Calculated properties

r2SCAN+rVV10 gives tetragonal Ti5Te4(110)/cubic HfN(100) a work of separation per unit area of 1.18 J/m^2, a minimum interfacial distance of 2.25 Å and a Φ(Ti5Te4) − Φ(HfN) of 1.53 eV.
r2SCAN+rVV10 predicts that rhombohedral Ba3As2O8(0001)/trigonal Pd3P2S8(0001) has a work of separation per unit area of 0.15 J/m^2, a minimum interfacial distance of 2.88 Å and an interfacial dipole of -0.45 eV.
r2SCAN+rVV10 gives cubic InAs(110)/tetragonal AlInAs2(112) [zincblende (110)], coincidence cell 2 a work of separation per unit interface area of 1.52 J/m^2, a minimum distance across the interface of 2.45 Å and an interfacial dipole of -0.08 eV.
r2SCAN+rVV10 predicts that half-Heusler VFeSb(110)/ferroelectric orthorhombic HfO2(110) has a work of separation per unit area of 1.64 J/m^2, a minimum interfacial distance of 1.85 Å and an interfacial dipole of 1.34 eV.
r2SCAN+rVV10 predicts that trigonal Si3N4(10-10)/monoclinic LaTaO4(100) has a work of separation per unit area of 2.64 J/m^2, a minimum interfacial distance of 1.63 Å and an interfacial dipole of 2.18 eV.
r2SCAN+rVV10 predicts that tetragonal Mo3B2(110)/TiSi2(010) [Fddd] has a work of separation per unit area of 4.16 J/m^2, a minimum interfacial distance of 2.05 Å and a Φ(Mo3B2) − Φ(TiSi2) of 0.666 eV.
r2SCAN+rVV10 gives P4132 Ta3Al2C(110) on Fd-3m Bi2Ir2O7(110), fit 2 a work of separation per unit area of 4.59 J/m^2, a minimum interfacial distance of 1.81 Å and a Φ(Ta3Al2C) − Φ(Bi2Ir2O7) of -0.404 eV.
r2SCAN+rVV10 predicts that cubic RuAl(100)/cubic Si(100) (remark: this method failed a lab check: work of separation) has a work of separation per unit area of 6.07 J/m^2.
r2SCAN+rVV10 gives rhombohedral PtTe(0001)/rhombohedral YOF(0001) (remark: this method failed a lab check: work of separation) a work of separation per unit area of 0.41 J/m^2.
r2SCAN+rVV10 predicts that I-42m Cu2ZnGeSe4(001) on I4/mcm AgAuF4(100) has a work of separation per unit area of 0.47 J/m^2, a minimum interfacial distance of 2.09 Å and an interfacial dipole of -1.47 eV.
r2SCAN+rVV10 predicts that cubic TaC(100)/tetragonal SnO2(100) (remark: this method failed a lab check: work of separation) has a work of separation per unit area of 1.86 J/m^2.
r2SCAN+rVV10 predicts that Fm-3m ZrO2(111) on F-43m InSb(111)A has a work of separation per unit area of 0.359 J/m^2 and a minimum interfacial distance of 2.69 Å.
r2SCAN+rVV10 gives orthorhombic Ca2SiO4(100)/cubic GeTe(110) a work of separation per unit area of 0.69 J/m^2, a minimum interfacial distance of 1.96 Å and an interfacial dipole of -2.65 eV.
r2SCAN+rVV10 predicts that tetragonal CuGaSe2(101)/cubic Si(100), coincidence cell 4 has a work of separation per unit area of 1.38 J/m^2, a minimum interfacial distance of 2.23 Å and an interfacial dipole of -0.0676 eV.
r2SCAN+rVV10 predicts that cubic TiC(100)/hexagonal NbN(10-10) has a work of separation per unit area of 1.25 J/m^2, a minimum interfacial distance of 1.42 Å and a Φ(TiC) − Φ(NbN) of -0.98 eV.
r2SCAN+rVV10 predicts that hexagonal Zr(0001)/hexagonal CaP(10-10) (remark: this method failed a lab check: work of separation) has a work of separation per unit area of 2.34 J/m^2.
r2SCAN+rVV10 gives matlockite-type PbBrF(001)/cubic Ge(110), coincidence cell 2 a work of separation per unit area of 0.129 J/m^2, a minimum interfacial distance of 3.51 Å and an interfacial dipole of -0.220 eV.
r2SCAN+rVV10 predicts that tetragonal Sn(100)/monoclinic Ga2O3(100) (remark: this method failed a lab check: work of separation) has a work of separation per unit area of 0.46 J/m^2.
r2SCAN+rVV10 predicts that anti-ThCr2Si2-type Gd2BiO2(101)/cubic Na2Se(110) (remark: this method failed a lab check: work of separation) has a work of separation per unit area of 0.67 J/m^2.
r2SCAN+rVV10 gives tetragonal ZnSiAs2(110)/cubic SiGe(110) a work of separation per unit interface area of 2.35 J/m^2 and a minimum distance across the interface of 2.36 Å.
r2SCAN+rVV10 gives rhombohedral La4Ti3O12(0001)/hexagonal WSe2(0001) a work of separation per unit area of 0.496 J/m^2, a minimum interfacial distance of 3.22 Å and an interfacial dipole of -0.281 eV.
r2SCAN+rVV10 gives orthorhombic AuSn4(010)/monoclinic ZrO2(11-1), coincidence cell 2 (remark: this method failed a lab check: work of separation) a work of separation per unit area of 0.581 J/m^2.
r2SCAN+rVV10 predicts that cubic SrZrO3(110)/tetragonal AlGaAs2(100) [zincblende (110)] has a work of separation per unit area of 1.97 J/m^2, a minimum interfacial distance of 1.76 Å and an interfacial dipole of -1.22 eV.
r2SCAN+rVV10 predicts that Fe(110) on Na2O(111) (antifluorite structure) (remark: this method failed a lab check: a work of adhesion's change between two substrates) has an interface separation energy of 0.600 J/m^2, a Wad (capped at 2γ_metal) of 0.602 J/m^2 and a contact angle of 142 degrees.
r2SCAN+rVV10 predicts that hexagonal WC(10-11)/cubic Li3Sb(110), coincidence cell 2 (remark: this method failed a lab check: work of separation) has a work of separation per unit area of 1.83 J/m^2.
r2SCAN+rVV10 gives cubic YNiBi(110)/cubic GaAs(110) a work of separation per unit area of 1.31 J/m^2, a minimum interfacial distance of 2.36 Å and an interfacial dipole of -0.921 eV.
r2SCAN+rVV10 predicts that rhombohedral KLaO2(10-14)/tetragonal CdZnTe2(100) [zincblende (110)] has a work of separation per unit area of 0.44 J/m^2, a minimum interfacial distance of 2.14 Å and an interfacial dipole of -1.50 eV.
r2SCAN+rVV10 predicts that α-Al(100)/AlB2-type YSi2(10-10), coincidence cell 2 has a work of separation per unit area of 2.07 J/m^2, a minimum interfacial distance of 2.61 Å and a Φ(Al) − Φ(YSi2) of -0.201 eV.
r2SCAN+rVV10 gives F-43m ZnSe(111)B on Pmn21 Ag3PSe4(010), fit 2 a work of separation per unit area of 0.557 J/m^2, a minimum interfacial distance of 2.49 Å and an interfacial dipole of 0.500 eV.
r2SCAN+rVV10 gives Cmc21 MoP2(021) on Pm-3n Cr3Si(100) a work of separation per unit area of 3.42 J/m^2, a minimum interfacial distance of 2.11 Å and a Φ(MoP2) − Φ(Cr3Si) of 0.692 eV.
r2SCAN+rVV10 gives cubic ZnSe(110)/orthorhombic Sr2Ta2O7(010) a work of separation per unit area of 0.766 J/m^2, a minimum interfacial distance of 2.09 Å and an interfacial dipole of 1.28 eV.
r2SCAN+rVV10 gives tetragonal HgCdTe2(100) [zincblende (110)]/monoclinic V2O5(001) a work of separation per unit area of 0.477 J/m^2, a minimum interfacial distance of 2.33 Å and an interfacial dipole of -2.14 eV.